When orthorhombic intermetallic SrNi (Cmcm, no. 63) is calculated with r2SCAN meta-GGA, the magnetic moment is 0.0 μ_B/atom.